Calculated properties

compound	space group	theory	remark	total spin moment [μB/formula unit]
InScSe2	R-3m, rhombohedral	r²SCAN	-	0.00
BCMg	P6_3/mmc, hexagonal	r²SCAN	-	0.00
Mg3MnO4	Cmmm	LDA+U	-	0.00
NbO5Pa	Pnma, orthorhombic	revTPSS	-	0.00
AlCo	P3m1, trigonal	revTPSS	another spin order may be lower	1.26
Co2ZnGa	P4/mmm	r²SCAN	-	0.00
Cr6V2W	R-3, rhombohedral	r²SCAN	-	0.00
FeNiPt2	Pmmm, orthorhombic	LDA	-	3.75
VAu5Ag2	I4/mmm	vdW-DF-C09	another spin order may be lower	2.56
Br2CSc2	R-3m, rhombohedral	rev-vdW-DF2	-	0.00
Mg4OTe3	P-43m	GGA-PBE	-	0.00
In2SnTe4	I-4, tetragonal	r2SCAN+rVV10	-	0.00
BiRaSr	I4/mmm, tetragonal	r2SCAN+rVV10	-	0.00
Ra2CuGe2O7	P-421m	r2SCAN+U	-	0.00
MnGeBr4	C2/m	HSE06	other calculations of this phase find no net moment	5.00
GeMnO3	Pbca, orthorhombic	HSE06	in its own antiferromagnetic order	0.00
Cs3I2LiSe2Zn	I-4m2, tetragonal	r²SCAN	-	0.00
IrNi5	C2/m, monoclinic	r²SCAN	-	4.9
Cd2CsSb3Zn2	P6_3/mmc, hexagonal	r2SCAN+rVV10	-	0.00
ZrSnTe3	C2/m	HSE06	-	0.00
NiSr3Zn2	Pnma, orthorhombic	r²SCAN	-	0.00
Cl3Pu	P6_3/mmc, hexagonal	HSE06	another spin order may be lower	5.0
Co3Pt2Ni3	P-4m2	GGA-PBEsol	another spin order may be lower	7.98
Ba2HO3V	Immm, orthorhombic	TM	-	0.00
NaClF2	C2/m	r²SCAN	-	0.00
Hg2Ni2O7	Fd-3m, cubic	r²SCAN	-	2.00
Fe3In2	R-3m, rhombohedral	GGA-PBE	-	5.94
Co12Mg2P7	P-6, hexagonal	r²SCAN	-	4.01
BH	Fmmm, orthorhombic	r²SCAN	-	0.00
AlHIn2Te4	Cm, monoclinic	r²SCAN	-	0.00
Na2TeO3	P-3	HSE06	-	0.00
Hf2Ti3S2	C2/m	r²SCAN	-	0.00